Simulation summary

We ran r2SCAN on AlAgS2 (No. 160) and found that its cell volume V (hexagonal axes, Z = 3) is 220.7 Å³ and its volume per atom is 18.39 Å³. We ran PET-OMAD-S (machine-learned potential) on Ir2PdIn2Ga (I4mm) and found that its volume of the unit cell is 381.4 Å³ and its number of atoms in the cell is 24. When WInZnNaN4 (No. 7) is calculated with HSE06, the volume of the conventional unit cell (16 atoms) is 226.2 Å³. We ran vdW-DF-cx on BiSc2La2Sb (No. 107) and found that its volume of the unit cell (Z = 2) is 344.9 Å³. We ran rVV10 on Pb2TeSe (No. 26) and found that its cell volume is 268.5 Å³ and its number of formula units Z is 2. We ran r2SCAN on IrTa (No. 221) and found that its unit cell volume (Z = 1) is 32.54 Å³ and its volume per atom is 16.27 Å³. When AlTa4Si (No. 97) is calculated with rev-vdW-DF2, the cell volume (12 atoms) is 198.6 Å³. When AlScN2 (No. 160) is calculated with PBE, the unit cell volume (hexagonal axes) is 151.7 Å³ and the number of formula units Z is 3. We ran r²SCAN+U on Na2NpCl5 (Cmcm) and found that its unit-cell volume is 1012 Å³ and its number of atoms in the cell is 32. When LiSmSe2 (P-3m1) is calculated with r²SCAN+rVV10, the cell volume (Z = 1) is 96.88 Å³. When Rb2CaSnO4 (Pbcn) is calculated with r²SCAN+rVV10, the unit cell volume (Z = 4) is 502.7 Å³. When Ir9Co2Rh (No. 123) is calculated with PBEsol, the cell volume (Z = 1) is 161.1 Å³ and the volume per atom is 13.42 Å³.